Simulation summary

Q: What does r2SCAN meta-GGA give for ZrSi$_2$ [P6$_4$22]?
A: The unit-cell volume (9 atoms) is 149.6 Å³.

Task: estimate the DFT (PBEsol) result for VTiSiGe$_3$ [C2].
Answer: unit-cell volume (12 atoms) 172.7 Å³ and volume per atom 14.39 Å³

Task: estimate the DFT (PBEsol) result for BaSrC$_4$ [P$\bar{1}$].
Answer: unit-cell volume 246.8 Å³, number of atoms in the cell 12 and volume per atom 20.57 Å³

Q: What does r2SCAN meta-GGA give for BaHgTl [P63/mmc]?
A: The unit-cell volume (12 atoms) is 398.3 Å³.

Task: estimate the r2SCAN meta-GGA result for Ga$_8$B$_4$AsPSb$_{10}$ [Cm].
Answer: unit-cell volume (Z = 2) 1147 Å³

Q: What does DFT (PBEsol) give for TaMoGe2Si2 [Amm2]?
A: The unit-cell volume is 175.2 Å³, the number of atoms in the cell is 12 and the volume per atom is 14.60 Å³.

Q: What does r2SCANh give for Hf$_7$Ge(CN$_2$)$_{16}$ [C2]?
A: The unit-cell volume (Z = 2) is 1751 Å³ and the volume per atom is 15.63 Å³.

Task: estimate the r2SCAN meta-GGA result for Li$_4$Ga$_3$H$_{12}$(BH$_4$) [P1].
Answer: unit-cell volume 254.6 Å³ and number of atoms in the cell 24